Computed values

Mo₃AsP₂ (No. 155); MS0; cell volume (hexagonal axes, Z = 3) 267.0 Å³